First-principles data

Compound; Symmetry; Case; Theory; Seebeck coefficient (1e+18 cm⁻³ doping, 600 K) [μV/K]; Seebeck coefficient (1e+19 cm⁻³ doping, 600 K) [μV/K]; Seebeck coefficient (1e+20 cm⁻³ doping, 600 K) [μV/K]; Seebeck coefficient (1e+21 cm⁻³ doping, 600 K) [μV/K]
MgB12C2; C2/c; free holes; r²SCAN + SOC; 686; 488; 294; 124
Ba2InSbSe5; Cmc21; electron carriers; r²SCAN + SOC; -495; -308; -167; -48